PrRhTe (F-43m) by r2SCANh => unit cell volume 296.6 Å³, number of atoms in the cell 12
TlSe-type TlInS2 (I4/mcm) by PBEsol => unit cell volume (16 atoms) 396.4 Å³
WMoRhIr (Pmmm) by r2SCAN => unit cell volume (Z = 1) 58.72 Å³
Ba2SrMg2As4 (C2/m) by rev-vdW-DF2 => unit cell volume 521.0 Å³, number of formula units Z 2